Q: What does PBEsol give for Co3InN in Pm-3m?
A: The unit cell volume (5 atoms) is 54.50 Å³.

Task: estimate the optPBE-vdW result for NaN3 in I4/mcm.
Answer: unit cell volume 205.5 Å³ and number of atoms in the cell 16

Q: What does r²SCAN give for AgInSe2 in R-3m?
A: The conventional cell volume (hexagonal axes) is 270.7 Å³ and the number of formula units Z is 3.

Q: What does PET-MAD-S 1.6 (machine-learned potential) give for GaAl2P2Sb in P3m1?
A: The conventional cell volume (Z = 1) is 138.5 Å³ and the volume per atom is 23.09 Å³.

Q: What does PBEsol give for Al2NAs in Pm?
A: The conventional cell volume (Z = 4) is 252.9 Å³ and the volume per atom is 15.81 Å³.

Q: What does r²SCAN give for Cu2ZnPbSe4 in I-4?
A: The unit-cell volume is 382.7 Å³ and the number of atoms in the cell is 16.

Q: What does r2SCAN+rVV10 give for C6H12MgO14P2 in P-1?
A: The volume of the conventional unit cell (Z = 1) is 314.7 Å³.

Q: What does r²SCAN give for Pb2SeTe in R-3m?
A: The cell volume (hexagonal axes, 24 atoms) is 769.7 Å³ and the volume per atom is 32.07 Å³.